Task: estimate the r2SCAN+rVV10 with HSE06 band edges result for Cs vacancy in Cs5Nb2S4Cl9 (Immm) (site 2a at 0 0 0, in the growth that favours it most) (remark: further charges may be stable).
Answer: formation energy with the Fermi level at midgap -0.04 eV

Task: estimate the r2SCAN with HSE06 band edges result for F at the S position in CaCu2S2 (No. 164) (in the growth regime where the defect forms most readily).
Answer: formation energy with the Fermi level at midgap 1.88 eV

Q: What does r2SCAN+rVV10 with HSE06 band edges give for a Si vacancy defect in BiSiTe3 (No. 162) (in the growth regime where the defect forms most readily) (remark: further charges may be stable)?
A: The formation energy with the Fermi level at midgap is 0.66 eV.

Task: estimate the r2SCAN with HSE06 band edges result for F at the Se position in Al2Se3 (No. 9) (4a site (0.2, 0.09, 0.63), most favorable growth conditions for the defect).
Answer: formation energy with the Fermi level at midgap 1.14 eV